First-principles data

Zr2Al (space group I4/mcm)
functional: DFT-r2SCAN
work of adhesion W_ad on Al(111) (r2SCAN): 3.24 J m⁻²